HSE06@PBE run on ordered Sn0.25Ge0.75O2 (C2/m, monoclinic) finished: calculated E_gap = 3.14 eV
r2SCAN meta-GGA run on NiTa3S6 (P6322) finished: DOS(E_F) (with SOC) = 0.25 per eV per atom, binding energy per atom relative to free atoms (SOC included) = 5.62 eV per atom